Computed values

## Ba2Nb3O8 in C2/m, on the lattice of Ba2Ir3O8
PBEsol+DMFT results
electronic specific heat coefficient Cel/T: 18.04 mJ/(mol K²)

## amorphous Al0.51Si0.25Zr0.24O1.745
r2SCAN+rVV10 results
remark: a learned potential made the glass
vibrational entropy (300 K): 1.79 k_B per atom
zero-point vibrational energy (ZPVE): 88.8 meV per atom

## Fe2InB2 in Cmmm
PBEsol+DMFT results
remark: not the ground state
electronic specific heat coefficient Cel/T: 27.785 mJ/(mol K²)

## CaCoO3 in C2/c
r2SCAN+U results
energy above hull (E_hull): 115 meV per atom
D(EF): 0.12 per eV per atom
γ_band: 1.40 mJ/(mol K²)
mass density: 4.58 g/cm^3